DFT results

K2PdP2 (Cmcm, #63) was studied in r²SCAN with spin–orbit coupling (remark: The undoped crystal's own electrons and holes change the coefficient by 10 μV/K or more up to 10¹⁸ per cm³ at 900 K, and the second set's often at heavier doping and lower temperature too. Those values hang on the gap, and on giving electrons and holes the same relaxation time. r2SCAN usually makes a gap too narrow. HSE06 gives these bands a gap of 1.77 eV), where its intrinsic Saa(600 K) equals -1089 μV K⁻¹, its intrinsic Saa(900 K) equals -751 μV K⁻¹, its undoped b-axis Seebeck coefficient at 600 K equals -706 μV K⁻¹, its undoped b-axis Seebeck coefficient at 900 K equals -548 μV K⁻¹, its undoped thermopower at 600 K with ∇T along c equals 940 μV K⁻¹ and its undoped thermopower at 900 K with ∇T along c equals 653 μV K⁻¹.